Computed values

rhombohedral Sr$_6$InCr(BO$_3$)$_6$ (R$\bar{3}$) by r2SCAN + spin-orbit coupling → total spin magnetisation (μ₀M_spin) 0.09 T
rhombohedral Sc$_2$Fe$_3$Co (R$\bar{3}$m) by r2SCAN + spin-orbit coupling → total spin magnetisation (μ₀M_spin) 0.91 T
monoclinic Co$_2$PdPt$_8$ (C2/m) by r2SCAN + spin-orbit coupling → total spin magnetisation (μ₀M_spin) 0.50 T
cubic Mn$_6$Ni$_{16}$As$_7$ (Fm$\bar{3}$m) by r2SCAN + spin-orbit coupling → total spin magnetisation (μ₀M_spin) 0.84 T